ScAl2In3N6 [P31m] by PBEsol → volume of the unit cell (12 atoms) 161.8 Å³